Computed values

Within r2SCAN+U, B3 Cr2 O8 (I212121, no. 24) (remark: the magnetic order is undecided) is found to have a magnetic moment of 0.00 μB/formula unit.
Al1 C1 N1 Si1 (P3m1, no. 156) was studied in DFT-PBEsol, where its total magnetic moment equals 0.00 μB per formula unit.
Within DFT-PBE, Hg1 In1 Ni3 (P63/mmc, no. 194) is found to have a total spin moment of 0.00 μB/formula unit.
Within DFT-r2SCAN, Cu2 I4 Mn1 (I-42m, no. 121) is found to have a magnetic moment of 0.00 μB per formula unit.